Calculations on CrNiW (Imma) with DFT-PBEsol yield an average volume per atom of 12.3 Å^3/atom.

With DFT-HSE06, we obtain for Ba2CuO6Ta (Fm-3m) a high-frequency dielectric constant ε∞ of 7.59, a refractive index (RI) of 2.75, an optical anisotropy Δn of 0.000, an optical reflectivity at photon energies below Eg of 0.218 and an αe of 21.5 Å³ per formula unit.

With DFT-r2SCAN, we obtain for CrFe2Pt8 (C2/m) a formation energy of -0.28 eV per atom.

Calculations on ordered Cd0.75Zn0.25S (P6_3mc) with r²SCAN+rVV10 yield a calculated band gap Eg of 1.78 eV.

Calculations on Cs3SF (Pm-3m) with DFT (LDA) (remark: doubtful) yield a directionally averaged hole effective mass (harmonic mean) of 0.672 m_0.

Calculations on As2K (C2/m) with r²SCAN+rVV10 yield a second-order elastic constant C11 of 43.1 GPa, a second-order elastic constant C12 of 4.4 GPa, a second-order elastic constant C13 of 15.4 GPa, a second-order elastic constant C22 of 93.2 GPa, a second-order elastic constant C23 of 18.2 GPa and a second-order elastic constant C33 of 44.8 GPa.

Calculations on AsFeTi (Pnma) with DFT-r2SCAN yield a formation energy of -0.67 eV per atom.

Calculations on a self-trapped hole in Sr5Mo2N7 (P-1) with DFT-r2SCAN yield an E_trap of 0.34 eV, an energy level above the valence band maximum of 0.76 eV and a lattice distortion energy of 0.42 eV.

With DFT-r2SCAN, we obtain for LaNi8Y3 (R3m) a reflectance at 450 nm of 55 %, a reflectance at 550 nm of 60 %, a reflectance at 633 nm of 58 % and a reflectance at 650 nm of 58 %.

With DFT-r2SCAN, we obtain for Pt3Sb2 (Ibam) an imaginary part of the dielectric constant due to interband transitions at 3 eV of 16 and an imaginary part of the dielectric constant due to interband transitions at 5 eV of 8.7.

Calculations on Au4Ir3Rh3Zr2 (P-3m1) with DFT-r2SCAN yield a total magnetic moment per atom of 0.00 μ_B/atom.

With r²SCAN+rVV10, we obtain for Sn2SiGe2 (Imm2) an average volume per atom of 26.5 Å^3/atom.

Calculations on tetragonal rubidium hexabromotellurate with r²SCAN+rVV10 yield a second-order elastic constant C16 of -1.5 GPa.

With DFT-r2SCAN, we obtain for BMg2 (R-3m) a total magnetic moment per atom of 0.00 μ_B/atom.

With DFT-r2SCAN, we obtain for Fe7Si2Y3 (R-3m) an occupation n_4d per Y atom of 2.3, an occupied Y 4d band center relative to the Fermi level of -2.03 eV, an occupation n_3d per Fe atom of 6.8, an occupied Fe 3d band center relative to the Fermi level of -2.38 eV, an occupation n_3p per Si atom of 3.1 and an occupied Si 3p band center relative to the Fermi level of -3.79 eV.

With DFT-r2SCAN, we obtain for the dilute limit of P doping in A15 GeV3 (Pm-3n) (remark: it replaces Ge; with a chemical potential of -1.46 eV for the replaced atom) a solution energy E_sol (elemental solute reference) of -2.78 eV.